Calculated properties

When RhCu2Al (#123) is calculated with PET-OMAD-S (machine-learned potential), the wavenumber of the lowest-lying optical phonon at the Brillouin zone centre (negative if imaginary) is 169.8 cm^-1.

When 27R-SiC (R3m) (-1.5% uniaxial strain along [1-100]) is calculated with HSE06 hybrid DFT, the wavenumber of the lowest-lying optical phonon at the Brillouin zone centre (negative if imaginary) is 102.0 cm^-1.

We ran DFT (PBEsol) on K2AgRhH6 (#164) (on the lattice of Rb2AgRhH6) and found that its wavenumber of the lowest-lying optical phonon at the Brillouin zone centre (negative if imaginary) is -28.46 cm^-1.

When K2PbHfTe4 (#10) is calculated with AM05, the wavenumber of the lowest-lying optical phonon at the Brillouin zone centre (negative if imaginary) is 33.29 cm^-1.

We ran MACE-MPA-0 (machine-learned potential) on Sr2BaBN3 (#123) and found that its wavenumber of the lowest-lying optical phonon at the Brillouin zone centre (negative if imaginary) is 57.26 cm^-1.

We ran PET-OMat-S (machine-learned potential) on MnFe2Pt2Pd (#123) and found that its wavenumber of the lowest-lying optical phonon at the Brillouin zone centre (negative if imaginary) is 59.63 cm^-1.

When Hg2Zn3Se4Te (#160) (at 2 GPa) is calculated with DFT (PBEsol), the wavenumber of the lowest-lying optical phonon at the Brillouin zone centre (negative if imaginary) is 15.74 cm^-1.

When Na3As (#221) is calculated with WC, the wavenumber of the lowest-lying optical phonon at the Brillouin zone centre (negative if imaginary) is 65.90 cm^-1.

We ran r2SCAN meta-GGA on SrZrF6 (#67) (on the lattice of BaZrF6) and found that its wavenumber of the lowest-lying optical phonon at the Brillouin zone centre (negative if imaginary) is 69.43 cm^-1, its orientationally averaged electronic relative permittivity ε_r,∞ is 2.326 and its static refractive index n(0) averaged over directions is 1.525.

We ran PET-OMat-S (machine-learned potential) on IrPt2Cu (#47) and found that its wavenumber of the lowest-lying optical phonon at the Brillouin zone centre (negative if imaginary) is 92.90 cm^-1.

When Ta2W2Mo (#107) is calculated with MACE-MPA-0 (machine-learned potential), the wavenumber of the lowest-lying optical phonon at the Brillouin zone centre (negative if imaginary) is 91.48 cm^-1.

We ran SG4 on CdSiF6 (#148) and found that its wavenumber of the lowest-lying optical phonon at the Brillouin zone centre (negative if imaginary) is 102.0 cm^-1, its orientationally averaged electronic relative permittivity ε_r,∞ is 2.134, its static refractive index n(0) averaged over directions is 1.461 and its n_e − n_o is 0.007.